DFT results

| Crystal | Space group | Case | Method | Remark | Result |
|---|---|---|---|---|---|
| Au2Ga2Sn | P63/mmc | Si substituting for Ga, 1 in 12 | r²SCAN+SOC | - | density of states within about 0.4 eV of the Fermi energy 0.301 states/eV per atom |
| NaCuZrTe3 | Cmcm, orthorhombic | - | WC | - | density of states within about 0.4 eV of the Fermi energy 0.185 states/eV per atom |
| TiMo5Ge2 | P-4m2, tetragonal | neutral Ge on the Mo site (next to 2 Ti), cell size N_atoms = 32 | HSE | - | density of states within about 0.4 eV of the Fermi energy 0.382 states/eV per atom |
| Co2PtSiGe | Amm2 | at 4 GPa | v2-sregTM | - | density of states within about 0.4 eV of the Fermi energy 0.580 states/eV per atom; maximum site-projected spin moment 1.161 μB |
| CuAu3Sb8 | C2/m, monoclinic | - | r²SCAN | - | density of states within about 0.4 eV of the Fermi energy 0.398 states/eV per atom; highest zone-center phonon frequency of the computed cell 172.8 1/cm; mixing energy relative to CuSb2 and AuSb2 in the Pnnm structure -3.412 meV/atom |
| HfNbTa2Ge2 | Cmcm, orthorhombic | under 5 GPa | r²SCAN+SOC | - | density of states within about 0.4 eV of the Fermi energy 0.393 states/eV per atom |
| Ti6ZnSn | P4/mmm, tetragonal | 1/1 superlattice | LDA | - | density of states within about 0.4 eV of the Fermi energy 1.313 states/eV per atom |
| Co2AlSi2 | P-3m1 | Zn substituting for Co, 1 in 12 | AM05 | - | density of states within about 0.4 eV of the Fermi energy 0.256 states/eV per atom |
| Zr2FePd | P4/mmm, tetragonal | spiral magnetic structure, 120° turn angle | LDA | - | density of states within about 0.4 eV of the Fermi energy 1.035 states/eV per atom |
| Cu6MoO8 | Pm-3, cubic | uniaxial [110] strain of -2.4% | r²SCAN | - | density of states within about 0.4 eV of the Fermi energy 0.730 states/eV per atom; strain energy per atom 0.605 meV/atom; longitudinal stress in uniaxial tension (+) or compression (−) -0.826 GPa |
| KRuO3 | R-3 | neutral Ru vacancy, 70-atom cell | r²SCAN | doubtful: the cells may differ in a second way, such as a distortion that only some of them made, so their differences needn't come from the stated change | density of states within about 0.4 eV of the Fermi energy 0.385 states/eV per atom |
| Hg5SnSTeSe4 | Cm | - | EV93 | - | density of states within about 0.4 eV of the Fermi energy 0.245 states/eV per atom |